| formula | space group | functional | result |
|---|---|---|---|
| film of bcc Cr(110) on cubic TiNiSn(110) | - | r2SCAN+rVV10 | minimum atom–atom distance between film and substrate 2.55 Å; interface dipole 0.59 eV |
| Ti3GaC2 | P63/mmc | r2SCAN | shear modulus 136 GPa; modulus of elasticity 323 GPa |